Simulation summary

Ba6As2SeS in P2_1/c; r2SCAN+rVV10; electron count per formula unit in the interstitial region 0.26